Calculated properties

At the r²SCAN level, half-Heusler YNiSb shows a bulk modulus B_0 of 98 GPa.
At the r²SCAN with HSE06 band edges level, W on H-terminated diamond(001) (remark: this method failed its lab check) shows an n-type barrier height of 4.52 eV and a p-type barrier height of 0.78 eV.
At the r²SCAN level, ZnO in P3m1 shows a lowest zone-center optical phonon frequency (negative if imaginary) of 56.54 cm⁻¹.
At the r²SCAN level, Y₅Te₂ in C2/c shows a γ (most stable face and termination) of 0.69 J/m².
According to r²SCAN, TaFeB in P6̄2m has a volume of 11.0 A^3/atom.
At the LDA level, HfSiO₄ in I4₁/amd (biaxially strained by +2% in the (100) plane, cell otherwise fixed) shows a strain-induced change in total energy of 15.86 meV atom⁻¹ and a half-trace of the in-plane stress tensor (compression negative) of 11.78 GPa.
According to HSE06 + spin-orbit coupling, free carriers (electrons) in AgAuAl₂O₄ in P6̄m2 has a Seebeck coefficient (1e+18 cm⁻³ doping, 300 K) of -455 uV/K, a Seebeck coefficient (1e+19 cm⁻³ doping, 300 K) of -261 uV/K and a Seebeck coefficient (1e+20 cm⁻³ doping, 300 K) of -99 uV/K.
At the r²SCAN with HSE06 band edges level, the point defect C_O in Ge(TeO₃)₂ in P2₁/c (Wyckoff position 4e at (0.29, 0.15, 0.99)) shows a (4+/2+) level relative to the valence band maximum of 1.72 eV, a (4+/2+) level's depth below the conduction band minimum of 3.66 eV, a (2+/+) level relative to the valence band maximum of 2.78 eV, a (2+/+) level's depth below the conduction band minimum of 2.60 eV, a (−/2−) level relative to the valence band maximum of 3.25 eV and a (−/2−) level's depth below the conduction band minimum of 2.13 eV.